Calculated properties

We ran r2SCAN meta-GGA on Na3Y3TeS8 (R-3m, no. 166) and found that its hull distance is 17 meV per atom, its cohesive energy per atom is 4.47 eV per atom, its ρ is 3.31 g cm⁻³ and its spin-orbit-corrected formation energy per atom is -1.696 eV per atom.
We ran r2SCAN+U on CaLaCrSnO6 (Pc) and found that its hull distance is 33 meV per atom, its ρ is 6.06 g cm⁻³ and its spin-orbit-corrected formation energy per atom is -2.859 eV per atom.
We ran r2SCAN meta-GGA on La2CuInS5 (Pnma, no. 62) and found that its hull distance is 0.0 meV per atom, its cohesive energy per atom is 4.91 eV per atom and its ρ is 5.26 g cm⁻³.
When Sr2NpHfS6 (P21/c) is calculated with r2SCAN meta-GGA, the hull distance is 9 meV per atom, the cohesive energy per atom is 5.31 eV per atom, the ρ is 5.23 g cm⁻³ and the spin-orbit-corrected formation energy per atom is -2.102 eV per atom.